First-principles data

Nd2(C3H2O6)3·6H2O in R32, #155 | r2SCAN+rVV10 (remark: 4f levels left out) | first-order pressure coefficient of the electronic gap: -48.1 meV/GPa | computed derivative of the band gap with respect to ln V: 1.86 eV | computed direct band gap deformation potential ∂Eg,dir/∂ln V: 1.93 eV | bulk modulus under hydrostatic loading: 38.6 GPa
C28H8F10S4 in P-1 | r2SCAN+rVV10 | first-order pressure coefficient of the electronic gap: -73.9 meV/GPa | computed derivative of the band gap with respect to ln V: 1.09 eV | computed direct band gap deformation potential ∂Eg,dir/∂ln V: 0.72 eV | bulk modulus under hydrostatic loading: 14.7 GPa
Mg14NiMnO16 in P4/mmm | r2SCAN+U | first-order pressure coefficient of the electronic gap: -10.1 meV/GPa | computed derivative of the band gap with respect to ln V: 1.69 eV | logarithmic derivative of the magnetic moment with respect to volume: 0.04 | bulk modulus under hydrostatic loading: 168 GPa
CoGaV3Se8 in R3m, #160 | DFT-r2SCAN | first-order pressure coefficient of the electronic gap: 2.6 meV/GPa | computed derivative of the band gap with respect to ln V: -0.16 eV | computed direct band gap deformation potential ∂Eg,dir/∂ln V: -0.12 eV | logarithmic derivative of the magnetic moment with respect to volume: 0.83 | bulk modulus under hydrostatic loading: 60.6 GPa
Sr2GaSbO6 in Fm-3m | DFT-r2SCAN | first-order pressure coefficient of the electronic gap: 73.5 meV/GPa | computed derivative of the band gap with respect to ln V: -12.6 eV | computed direct band gap deformation potential ∂Eg,dir/∂ln V: -12.6 eV | bulk modulus under hydrostatic loading: 171 GPa
Ca6Si2O in P21/c, #14 | DFT-r2SCAN | first-order pressure coefficient of the electronic gap: -12.4 meV/GPa | computed derivative of the band gap with respect to ln V: 0.43 eV | bulk modulus under hydrostatic loading: 34.4 GPa
Ca2LaTaO6 in Pc, #7 | DFT-r2SCAN | first-order pressure coefficient of the electronic gap: 6.3 meV/GPa | computed derivative of the band gap with respect to ln V: -0.89 eV | computed direct band gap deformation potential ∂Eg,dir/∂ln V: -0.59 eV | bulk modulus under hydrostatic loading: 140 GPa
Ag2SnSe3 in Fdd2, #43 | r2SCAN+rVV10 | first-order pressure coefficient of the electronic gap: 2.4 meV/GPa | computed derivative of the band gap with respect to ln V: -0.10 eV | bulk modulus under hydrostatic loading: 39.7 GPa
SmZnPO in R-3m, #166 | DFT-r2SCAN (remark: 4f levels left out) | first-order pressure coefficient of the electronic gap: 13.4 meV/GPa | computed derivative of the band gap with respect to ln V: -1.43 eV | computed direct band gap deformation potential ∂Eg,dir/∂ln V: -1.92 eV | bulk modulus under hydrostatic loading: 107 GPa
NiScGaO4 in Imma, #74 | r2SCAN+U | first-order pressure coefficient of the electronic gap: 18.4 meV/GPa | computed derivative of the band gap with respect to ln V: -3.57 eV | computed direct band gap deformation potential ∂Eg,dir/∂ln V: -3.56 eV | logarithmic derivative of the magnetic moment with respect to volume: 0.02 | bulk modulus under hydrostatic loading: 194 GPa
CaIn2P2 in P63/mmc, #194 | DFT-r2SCAN | first-order pressure coefficient of the electronic gap: 47.0 meV/GPa | computed derivative of the band gap with respect to ln V: -2.83 eV | computed direct band gap deformation potential ∂Eg,dir/∂ln V: -6.11 eV | bulk modulus under hydrostatic loading: 60.0 GPa
Ga2O3 in R3m | DFT-r2SCAN | first-order pressure coefficient of the electronic gap: 41.4 meV/GPa | computed derivative of the band gap with respect to ln V: -8.84 eV | computed direct band gap deformation potential ∂Eg,dir/∂ln V: -8.84 eV | bulk modulus under hydrostatic loading: 213 GPa; vs measured: Ga2O3 (β, C2/m): bulk modulus 202 GPa
Sr3NF3 in Pm-3m, #221 | DFT-r2SCAN | first-order pressure coefficient of the electronic gap: 13.6 meV/GPa | computed derivative of the band gap with respect to ln V: -0.88 eV | computed direct band gap deformation potential ∂Eg,dir/∂ln V: -0.88 eV | bulk modulus under hydrostatic loading: 64.6 GPa
AsP3 in Pm, #6 | r2SCAN+rVV10 | first-order pressure coefficient of the electronic gap: -141 meV/GPa | computed derivative of the band gap with respect to ln V: 3.53 eV | computed direct band gap deformation potential ∂Eg,dir/∂ln V: 3.46 eV | bulk modulus under hydrostatic loading: 25.0 GPa
AgGaSiS4 in I-4, #82 | DFT-r2SCAN | first-order pressure coefficient of the electronic gap: 95.4 meV/GPa | computed derivative of the band gap with respect to ln V: -4.15 eV | computed direct band gap deformation potential ∂Eg,dir/∂ln V: -3.69 eV | bulk modulus under hydrostatic loading: 43.5 GPa
BiS in Pnma, #62 | r2SCAN+rVV10 | first-order pressure coefficient of the electronic gap: -48.4 meV/GPa | computed derivative of the band gap with respect to ln V: 1.34 eV | computed direct band gap deformation potential ∂Eg,dir/∂ln V: 1.79 eV | bulk modulus under hydrostatic loading: 27.6 GPa
BaPd2F6 in I4/mmm, #139 | DFT-r2SCAN | first-order pressure coefficient of the electronic gap: -9.4 meV/GPa | computed derivative of the band gap with respect to ln V: 0.71 eV | computed direct band gap deformation potential ∂Eg,dir/∂ln V: 0.70 eV | logarithmic derivative of the magnetic moment with respect to volume: 0.41 | bulk modulus under hydrostatic loading: 75.7 GPa
Al(OH)2Br·2H2O in C2/c, #15 | r2SCAN+rVV10 | first-order pressure coefficient of the electronic gap: 101 meV/GPa | computed derivative of the band gap with respect to ln V: -2.35 eV | bulk modulus under hydrostatic loading: 23.2 GPa
BaB2S4 in R-3c, #167 | r2SCAN+rVV10 | first-order pressure coefficient of the electronic gap: -26.9 meV/GPa | computed derivative of the band gap with respect to ln V: 0.54 eV | bulk modulus under hydrostatic loading: 19.9 GPa
calcium-ferrite-type CaCo2O4 | r2SCAN+U | first-order pressure coefficient of the electronic gap: 7.1 meV/GPa | computed derivative of the band gap with respect to ln V: -1.53 eV | computed direct band gap deformation potential ∂Eg,dir/∂ln V: -1.53 eV | bulk modulus under hydrostatic loading: 215 GPa
K3LuSi2O7 in P63/mmc | DFT-r2SCAN | first-order pressure coefficient of the electronic gap: 18.6 meV/GPa | computed derivative of the band gap with respect to ln V: -1.95 eV | computed direct band gap deformation potential ∂Eg,dir/∂ln V: -1.95 eV | bulk modulus under hydrostatic loading: 105 GPa
La2N2Te in C2/c, #15 | DFT-r2SCAN | first-order pressure coefficient of the electronic gap: -1.9 meV/GPa | computed derivative of the band gap with respect to ln V: 0.13 eV | computed direct band gap deformation potential ∂Eg,dir/∂ln V: 0.30 eV | bulk modulus under hydrostatic loading: 70.3 GPa
TlAlTe2 in I4/mcm, #140 | r2SCAN+rVV10 | first-order pressure coefficient of the electronic gap: -75.7 meV/GPa | computed derivative of the band gap with respect to ln V: 2.14 eV | computed direct band gap deformation potential ∂Eg,dir/∂ln V: 2.14 eV | bulk modulus under hydrostatic loading: 28.3 GPa
Ba2ScInTe5 in Cmc21 | r2SCAN+rVV10 | first-order pressure coefficient of the electronic gap: -35.0 meV/GPa | computed derivative of the band gap with respect to ln V: 1.15 eV | computed direct band gap deformation potential ∂Eg,dir/∂ln V: 0.97 eV | bulk modulus under hydrostatic loading: 33.0 GPa
SrCoF4 in I4/mcm, #140 | r2SCAN+U | first-order pressure coefficient of the electronic gap: 18.8 meV/GPa | computed derivative of the band gap with respect to ln V: -1.21 eV | computed direct band gap deformation potential ∂Eg,dir/∂ln V: -1.18 eV | logarithmic derivative of the magnetic moment with respect to volume: 0.06 | bulk modulus under hydrostatic loading: 64.4 GPa
BaCaAsF in P4/nmm, #129 | r2SCAN+rVV10 | first-order pressure coefficient of the electronic gap: 6.0 meV/GPa | computed derivative of the band gap with respect to ln V: -0.23 eV | computed direct band gap deformation potential ∂Eg,dir/∂ln V: -0.20 eV | bulk modulus under hydrostatic loading: 38.1 GPa
Ba3PtS2 in Immm, #71 | r2SCAN+rVV10 | first-order pressure coefficient of the electronic gap: -21.1 meV/GPa | computed derivative of the band gap with respect to ln V: 0.95 eV | computed direct band gap deformation potential ∂Eg,dir/∂ln V: 0.95 eV | bulk modulus under hydrostatic loading: 45.0 GPa
BaPdTeO6 in P312, #149 | DFT-r2SCAN | first-order pressure coefficient of the electronic gap: 24.4 meV/GPa | computed derivative of the band gap with respect to ln V: -2.33 eV | computed direct band gap deformation potential ∂Eg,dir/∂ln V: -2.34 eV | bulk modulus under hydrostatic loading: 95.7 GPa